First-principles data

[r²SCAN+rVV10] P63mc CdS(11-20) on P3121 GeO2(10-11): shortest distance across the interface = 1.72 angstrom
[r²SCAN with spin–orbit coupling] monoclinic Ca3Ga2Ge4O14 in C2, monoclinic, holes (remark: The holes are so heavy that they may hop rather than move in bands, which the calculation assumes): absolute Seebeck coefficient S(T = 900 K) at doping level N = 1e+18 cm⁻³ = 808 μV K⁻¹, absolute Seebeck coefficient S(T = 900 K) at doping level N = 1e+19 cm⁻³ = 610 μV K⁻¹, absolute Seebeck coefficient S(T = 900 K) at doping level N = 1e+20 cm⁻³ = 412 μV K⁻¹, absolute Seebeck coefficient S(T = 900 K) at doping level N = 1e+21 cm⁻³ = 212 μV K⁻¹
[r2SCAN] trigonal CdBeZn2S4 in P3m1, trigonal, under +6.75% shear between [1-100] and [0001]: frequency of the lowest Γ-point optical mode (negative values denote imaginary frequencies) = 42.27 cm⁻¹, average electronic part of the relative permittivity = 5.351, polarization-averaged long-wavelength refractive index = 2.313
[r2SCAN] cubic HgIn2S4 in Fd-3m, cubic, T/K = 300: 50% thermal conductivity accumulation frequency at 100 nm grain size = 66 cm⁻¹, 90% thermal conductivity accumulation frequency at 100 nm grain size = 181 cm⁻¹